Compound  Space group  Case  Method  Remark  Result
CuTcO4  Cmcm  -  r²SCAN  -  elastic constant (C44) 32.2 GPa; elastic constant (C55) 9.9 GPa; elastic constant (C66) 21.8 GPa
TaZr3C2N2  R-3m  +3% biaxial strain in the (0001) plane, other dimensions held  r²SCAN  -  mean distance to the nearest neighbour 2.318 Å; shortest distance from C to its first shell of neighbours 2.301 Å; longest distance from C to its first shell of neighbours 2.335 Å
Al2Zr6BC  Fm-3m  1 + 1 superlattice  LDA  doubtful: the average over energy may be far from the value at the Fermi level itself, and can even change the other way  density of states within about 0.4 eV of the Fermi level 0.505 states/eV per atom
ytterbium gallium selenide (YbGa2Se4)  Cccm  -  r2SCAN+rVV10  -  mean Bader basin volume (Yb) 17.8 Å³; mean Bader basin volume (Ga) 13.4 Å³; mean Bader basin volume (Se) 31.3 Å³
film of P2_1/m Pt6Si5(001) on I4/mcm CuAl2(110)  -  -  r2SCAN+rVV10  -  work of separation 3.02 J/m²; shortest distance across 2.39 Å; contact potential 0.50 eV
Y4SbS2  Cmcm  recoil-free γ-ray resonance absorption by antimony-121  r²SCAN  -  isomer shift against InSb (Sb) 1.63 mm/s; quadrupole coupling (Sb) 6.18 mm/s; field gradient Vzz (Sb) -14.1 ×10²¹ V/m²; field gradient's asymmetry (Sb) 0.78
MgTaOsAl intermetallic  F-43m  recoil-free γ-ray resonance absorption by osmium-189  r²SCAN  -  isomer shift against a source of ¹⁸⁹Ir (Os) -0.69 mm/s; quadrupole coupling (Os) 0.00 mm/s
Hf4NbPd3  P4/mmm  -  r²SCAN  -  reflectance (450 nm) 42 %; reflectance (550 nm) 56 %; reflectance (633 nm) 65 %; reflectance (650 nm) 67 %